First-principles data

Within the study of a defect in HSE06 (with r2SCAN+rVV10's lattice and size correction), Br on S's site in orthorhombic GeS (Pnma) is found to have a HSE06 defect acceptor level above the VBM of 1.43 eV, a deepest defect level from the nearest band edge (HSE06) of 0.26 eV and an E_C − E_D for Br (HSE06) of 0.26 eV.